First-principles data

SrPd₇Bi₂P₂ in C2/m was studied in r2SCAN, where its field gradient Vzz (Sr) equals 5.52 ×10²¹ V/m², its field gradient's asymmetry (Sr) equals 0.55, its quadrupole coupling size (Sr) equals 40.7 MHz, its highest NQR line (Sr) equals 6.62 MHz, its field gradient Vzz (Bi) equals -12.9 ×10²¹ V/m² and its field gradient's asymmetry (Bi) equals 0.27.
Na2S4O6·2H2O in C2 was studied in r2SCAN, where its field gradient Vzz (Na) equals -0.62 ×10²¹ V/m², its field gradient's asymmetry (Na) equals 0.43, its quadrupole coupling size (Na) equals 1.56 MHz and its highest NQR line (Na) equals 0.804 MHz.
ordered Hf₂Sn₀.₅Ge₀.₅ in P4/mcc was studied in r2SCAN, where its field gradient Vzz (Ge) equals 12.9 ×10²¹ V/m², its field gradient's asymmetry (Ge) equals 0.00, its quadrupole coupling size (Ge) equals 61.2 MHz and its highest NQR line (Ge) equals 10.2 MHz.
Within r2SCAN, MgCdPdF₆ in P3̄1c is found to have a field gradient Vzz (F) of -7.77 ×10²¹ V/m² and a field gradient's asymmetry (F) of 0.79.
Y₄Ru₂Ag in R3̄m was studied in r2SCAN, where its field gradient Vzz (Ru) equals 1.05 ×10²¹ V/m², its field gradient's asymmetry (Ru) equals 0.00, its quadrupole coupling size (Ru) equals 11.7 MHz, its highest NQR line (Ru) equals 3.51 MHz, its field gradient Vzz (Ag) equals 1.02 ×10²¹ V/m² and its field gradient's asymmetry (Ag) equals 0.00.
Y₄FeAg in C2/c was studied in r2SCAN, where its field gradient Vzz (Fe) equals -2.05 ×10²¹ V/m², its field gradient's asymmetry (Fe) equals 0.11, its field gradient Vzz (Ag) equals -5.64 ×10²¹ V/m² and its field gradient's asymmetry (Ag) equals 0.35.
YNi in Cmcm was studied in r2SCAN, where its field gradient Vzz (Y) equals -2.27 ×10²¹ V/m², its field gradient's asymmetry (Y) equals 0.56, its field gradient Vzz (Ni) equals 2.62 ×10²¹ V/m², its field gradient's asymmetry (Ni) equals 0.54, its quadrupole coupling size (Ni) equals 10.3 MHz and its highest NQR line (Ni) equals 5.37 MHz.
CaZrAl₄ in F4̄3m was studied in r2SCAN, where its field gradient Vzz (Ca) equals 0.00 ×10²¹ V/m², its field gradient Vzz (Zr) equals 0.00 ×10²¹ V/m², its field gradient Vzz (Al) equals 0.94 ×10²¹ V/m², its field gradient's asymmetry (Al) equals 0.00, its quadrupole coupling size (Al) equals 3.34 MHz and its highest NQR line (Al) equals 1.00 MHz.
farringtonite-type Co₃(PO₄)₂ was studied in r²SCAN+U, where its field gradient Vzz (P) equals -1.00 ×10²¹ V/m² and its field gradient's asymmetry (P) equals 0.53.
CoPtZn6 in Fmmm was studied in r2SCAN, where its field gradient Vzz (Co) equals 6.16 ×10²¹ V/m², its field gradient's asymmetry (Co) equals 0.57, its quadrupole coupling size (Co) equals 62.6 MHz and its highest NQR line (Co) equals 13.0 MHz.
Within r²SCAN+rVV10, NaAgTiBr₆ in P312 is found to have a field gradient Vzz (Ti) of -0.31 ×10²¹ V/m², a field gradient's asymmetry (Ti) of 0.00, a quadrupole coupling size (Ti) of 1.87 MHz, a highest NQR line (Ti) of 0.400 MHz, a field gradient Vzz (Br) of 17.7 ×10²¹ V/m² and a field gradient's asymmetry (Br) of 0.72.
LaTi2Co2 in I4/mmm was studied in r2SCAN, where its field gradient Vzz (La) equals 8.42 ×10²¹ V/m², its field gradient's asymmetry (La) equals 0.00, its quadrupole coupling size (La) equals 41.9 MHz, its highest NQR line (La) equals 8.99 MHz, its field gradient Vzz (Ti) equals 5.11 ×10²¹ V/m² and its field gradient's asymmetry (Ti) equals 0.00.
V3Co2Pt3 in Pmmm was studied in r2SCAN, where its field gradient Vzz (Co) equals 2.44 ×10²¹ V/m², its quadrupole coupling size (Co) equals 24.7 MHz and its highest NQR line (Co) equals 5.30 MHz.
Within r2SCAN, Cu6AgAu5 in Cmmm is found to have a field gradient Vzz (Ag) of 3.87 ×10²¹ V/m² and a field gradient's asymmetry (Ag) of 0.19.
Mn₂CoSi in I4/mmm was studied in r2SCAN, where its field gradient Vzz (Co) equals 2.29 ×10²¹ V/m², its field gradient's asymmetry (Co) equals 0.00, its quadrupole coupling size (Co) equals 23.3 MHz, its highest NQR line (Co) equals 4.99 MHz, its field gradient Vzz (Si) equals 0.44 ×10²¹ V/m² and its field gradient's asymmetry (Si) equals 0.00.
Within r2SCAN, PdCu5Al2 in Pbam is found to have a field gradient Vzz (Pd) of -5.74 ×10²¹ V/m², a field gradient's asymmetry (Pd) of 0.36, a quadrupole coupling size (Pd) of 91.6 MHz, a highest NQR line (Pd) of 26.8 MHz, a field gradient Vzz (Al) of 0.59 ×10²¹ V/m² and a field gradient's asymmetry (Al) of 0.55.
Within r2SCAN, Hf₂TiAl in P4/mmm is found to have a field gradient Vzz (Hf) of -4.86 ×10²¹ V/m², a field gradient's asymmetry (Hf) of 0.14, a quadrupole coupling size (Hf) of 396 MHz, a highest NQR line (Hf) of 84.7 MHz, a field gradient Vzz (Ti) of -2.84 ×10²¹ V/m² and a field gradient's asymmetry (Ti) of 0.05.
TiIrPdAl in I4̄m2 was studied in r2SCAN, where its field gradient Vzz (Al) equals 0.51 ×10²¹ V/m², its field gradient's asymmetry (Al) equals 0.00, its quadrupole coupling size (Al) equals 1.79 MHz and its highest NQR line (Al) equals 0.538 MHz.
Within r2SCAN, LaPt4Si in Cmcm is found to have a field gradient Vzz (La) of 4.10 ×10²¹ V/m², a quadrupole coupling size (La) of 20.4 MHz, a highest NQR line (La) of 4.37 MHz, a field gradient Vzz (Si) of 2.97 ×10²¹ V/m² and a field gradient's asymmetry (Si) of 0.08.
Within r2SCAN, Nb₃Co₆Si₂ in Im3̄m is found to have a field gradient Vzz (Nb) of -1.89 ×10²¹ V/m², a field gradient's asymmetry (Nb) of 0.00, a quadrupole coupling size (Nb) of 14.6 MHz, a highest NQR line (Nb) of 2.43 MHz, a field gradient Vzz (Co) of 1.42 ×10²¹ V/m² and a field gradient's asymmetry (Co) of 0.55.
Within r²SCAN+U+rVV10, AgMn5Cl12 in C2/m is found to have a field gradient Vzz (Ag) of 13.1 ×10²¹ V/m² and a field gradient's asymmetry (Ag) of 0.03.
Na₃BaSr₂As₂P in Amm2 was studied in r²SCAN+rVV10, where its field gradient Vzz (P) equals -1.12 ×10²¹ V/m² and its field gradient's asymmetry (P) equals 0.38.
RbLiTiCl₆ in P312 was studied in r²SCAN+rVV10, where its field gradient Vzz (Rb) equals -3.38 ×10²¹ V/m², its field gradient's asymmetry (Rb) equals 0.00, its quadrupole coupling size (Rb) equals 10.9 MHz, its highest NQR line (Rb) equals 5.46 MHz, its field gradient Vzz (Li) equals 0.00 ×10²¹ V/m² and its field gradient Vzz (Ti) equals -0.25 ×10²¹ V/m².
CsBaNpBr₆ in P3̄1c was studied in r²SCAN+U, where its field gradient Vzz (Cs) equals 0.58 ×10²¹ V/m², its field gradient's asymmetry (Cs) equals 0.00, its quadrupole coupling size (Cs) equals 0.048 MHz, its highest NQR line (Cs) equals 0.010 MHz, its field gradient Vzz (Ba) equals 4.45 ×10²¹ V/m² and its field gradient's asymmetry (Ba) equals 0.00.
Within r2SCAN, LaAg₂In in P6₃/mmc is found to have a field gradient Vzz (In) of 11.5 ×10²¹ V/m², a field gradient's asymmetry (In) of 0.00, a quadrupole coupling size (In) of 214 MHz and a highest NQR line (In) of 35.6 MHz.
Within r²SCAN+rVV10, Sb3AsS6 in Pmc21 is found to have a field gradient Vzz (As) of -14.3 ×10²¹ V/m², a field gradient's asymmetry (As) of 0.02, a quadrupole coupling size (As) of 108 MHz and a highest NQR line (As) of 53.9 MHz.
Within r2SCAN, SrMgZn3 in P42/mmc is found to have a field gradient Vzz (Sr) of 1.67 ×10²¹ V/m², a field gradient's asymmetry (Sr) of 0.00, a quadrupole coupling size (Sr) of 12.3 MHz, a highest NQR line (Sr) of 2.05 MHz, a field gradient Vzz (Mg) of 1.49 ×10²¹ V/m² and a field gradient's asymmetry (Mg) of 0.06.
Ni₅Cu₂Zn₄ in P1̄ was studied in r2SCAN, where its field gradient Vzz (Cu) equals -1.50 ×10²¹ V/m², its field gradient's asymmetry (Cu) equals 0.29, its quadrupole coupling size (Cu) equals 7.97 MHz and its highest NQR line (Cu) equals 4.04 MHz.
NaCaHgF6 in P42nm was studied in r2SCAN, where its field gradient Vzz (Na) equals -1.12 ×10²¹ V/m², its field gradient's asymmetry (Na) equals 0.72, its quadrupole coupling size (Na) equals 2.82 MHz, its highest NQR line (Na) equals 1.52 MHz, its field gradient Vzz (Ca) equals 3.13 ×10²¹ V/m² and its field gradient's asymmetry (Ca) equals 0.74.
SrNi₄B in P6/mmm was studied in r2SCAN, where its field gradient Vzz (B) equals -0.42 ×10²¹ V/m², its field gradient's asymmetry (B) equals 0.00, its quadrupole coupling size (B) equals 0.414 MHz and its highest NQR line (B) equals 0.207 MHz.
Within r²SCAN+rVV10, CdZrI6 in P-31m is found to have a field gradient Vzz (Cd) of -1.24 ×10²¹ V/m², a field gradient's asymmetry (Cd) of 0.00, a field gradient Vzz (Zr) of 1.22 ×10²¹ V/m², a field gradient's asymmetry (Zr) of 0.00, a quadrupole coupling size (Zr) of 5.19 MHz and a highest NQR line (Zr) of 1.56 MHz.
C₂₈H₃₂Br₂CuN₈O₂ in P1̄ was studied in r²SCAN+rVV10, where its field gradient Vzz (Cu) equals -12.3 ×10²¹ V/m², its field gradient's asymmetry (Cu) equals 0.04, its quadrupole coupling size (Cu) equals 65.2 MHz, its highest NQR line (Cu) equals 32.6 MHz, its field gradient Vzz (O) equals -13.7 ×10²¹ V/m² and its field gradient's asymmetry (O) equals 0.83.